First-principles data

RbHo2Cu3S5 (Cmcm)
functional: r²SCAN+rVV10
modulus of rigidity (G): 39 GPa
Young's modulus of elasticity: 97 GPa

NaCHN4·H2O (#51)
functional: r²SCAN+rVV10 and r²SCAN
wavenumber of the most intense infrared band: 3382 cm^-1
IR intensity of the most intense mode: 2334 km/mol
summed IR intensity ΣI_IR: 4421 km/mol
highest polar LO phonon frequency: 3451 cm^-1

Cu3Ti (#59)
functional: r2SCAN meta-GGA
ħω_p: 3.60 eV
r.m.s. Fermi speed: 3.13 ×10⁵ m/s
product of electrical resistivity ρ and carrier mean free path λ: 12.6 ×10⁻¹⁶ Ω m²
lowest Drude plasma frequency: 3.14 eV
Drude plasma energy (maximum over directions): 4.29 eV
ρλ product along the best axis: 8.67 ×10⁻¹⁶ Ω m²

Al4GaZn3La2 (#115)
functional: r2SCAN meta-GGA
stiffness coefficient c11: 137 GPa
stiffness coefficient c12: 31.5 GPa
stiffness coefficient c13: 61.2 GPa
stiffness coefficient c33: 120 GPa
stiffness coefficient c44: 52.5 GPa
stiffness coefficient c66: 54.1 GPa

InCuTiMg (#99)
functional: r2SCAN meta-GGA
η of the EFG at Cu: 0.00
magnitude of CQ(Cu): 9.67 MHz
maximum copper nuclear quadrupole resonance (NQR) frequency: 4.83 MHz
principal EFG component Vzz at the In site: -5.81 ×10²¹ V/m²
η of the EFG at In: 0.00
magnitude of CQ(In): 109 MHz

Ti2C (#227)
functional: r2SCAN meta-GGA
principal EFG component Vzz at the Ti site: -0.24 ×10²¹ V/m²
η of the EFG at Ti: 0.00
magnitude of CQ(Ti): 1.40 MHz
maximum titanium nuclear quadrupole resonance (NQR) frequency: 0.301 MHz
principal EFG component Vzz at the C site: -0.50 ×10²¹ V/m²
η of the EFG at C: 0.00

Sn4AuRb3 (#59)
functional: r2SCAN meta-GGA
mean atomic volume: 39.8 A^3/atom

Fe6RhSi (P4/mmm)
functional: r2SCAN meta-GGA
formation enthalpy: -0.13 eV atom⁻¹

Mg3Ni3MnO8 (R-3m)
functional: r²SCAN+U
vibrational free energy F_vib at T = 50 K: 71 meV/atom
vibrational free energy F_vib at T = 100 K: 70 meV/atom
vibrational free energy F_vib at T = 200 K: 65 meV/atom
vibrational free energy F_vib at T = 298 K: 52 meV/atom
vibrational free energy F_vib at T = 600 K: -21 meV/atom
vibrational free energy F_vib at T = 1000 K: -174 meV/atom

GaZrSc2O (#123)
functional: r2SCAN meta-GGA
avg. Bader charge (Sc): 1.33 e
avg. Bader charge (Zr): 0.98 e
avg. Bader charge (Ga): -2.04 e
avg. Bader charge (O): -1.59 e

ZnRh2Ta (#123)
functional: HISS
mean atomic volume: 14.6 A^3/atom

In2Ag2TeSe3 (#5)
functional: HSE06 hybrid DFT
calculated direct gap Eg,dir: 0.940 eV
hole effective mass (harmonic mean over directions): 0.241 m0

AlZnTi3 (#63)
functional: r2SCAN meta-GGA
principal EFG component Vzz at the Zn site: -5.74 ×10²¹ V/m²
η of the EFG at Zn: 0.03
magnitude of CQ(Zn): 16.9 MHz
maximum zinc nuclear quadrupole resonance (NQR) frequency: 5.08 MHz
principal EFG component Vzz at the Al site: -3.05 ×10²¹ V/m²
η of the EFG at Al: 0.03

Cr2FeSrO8 (#12)
functional: r²SCAN+U
formation enthalpy: -2.05 eV atom⁻¹

BiAuK2 (#63)
functional: r²SCAN+rVV10
crystallographic density Dx: 5.84 g/cm³
energy relative to the most stable decomposition products: -24 meV/atom
atomisation energy per atom: 2.53 eV atom⁻¹

antiperovskite SnYb3O (#221)
functional: r2SCAN meta-GGA
mean Bader atomic volume of ytterbium: 17.4 Å^3
mean Bader atomic volume of tin: 42.7 Å^3
mean Bader atomic volume of oxygen: 12.8 Å^3

Lu4Ba3O9 (#155)
functional: r2SCAN meta-GGA
pressure coefficient dω/dp of the highest optical phonon: 7.7 cm-1/GPa
γi of the highest-frequency mode: 1.31
minimum mode Grüneisen parameter γ_min (ω ≥ 50 cm-1): 0.43
volumetric elastic modulus: 118 GPa

glassy TaZnWOx (Ta:Zn:W = 73:18:9)
functional: r²SCAN+rVV10
remark: a learned potential made the glass
dens.: 7.031 g/cm³
Young's modulus of elasticity: 80.605 GPa
average cation coordination number: 5.331
average bond distance: 1.954 Å
energy of formation: -2.773 eV atom⁻¹

CuSrTeF (#129), +2.4% [100] uniaxial strain, lateral dimensions fixed
functional: DFT (PBEsol)
E(ε) − E(0): 3.994 meV/atom
tension-positive uniaxial stress: 2.609 GPa

AlGdCO (#166)
functional: r2SCAN meta-GGA
E_above_hull: 32 meV/atom
atomisation energy per atom: 6.26 eV atom⁻¹
crystallographic density Dx: 6.39 g/cm³

layered perovskite Nb2Ca2O7 (#4), neutral Nb monovacancy, 2a site (0.41, 0.44, 0.17), Nb-rich conditions
functional: r2SCAN meta-GGA
unrelaxed formation energy E_f: 19.06 eV
change in total magnetic moment: 1 μ_B

diamond (C), substitutional Mg dopant complexed with a substitutional Mg dopant
functional: HSE06 hybrid DFT
remark: shallow levels aren't counted
lowest stable q: -2 e

CaZn2F6 (P-31m), at 300 K
functional: r2SCAN meta-GGA
median free path ℓ of the phonons that carry heat: 20 nm
median group velocity vg of the heat carriers: 2.5 km s⁻¹
median phonon scattering time for heat-carrying modes: 6.8 ps

Sn2Ag2Sr3 (#57), Sn-119 Mossbauer data
functional: r2SCAN meta-GGA
average Mössbauer isomer shift (IS) referenced to CaSnO3 or SnO2: 1.81 mm/s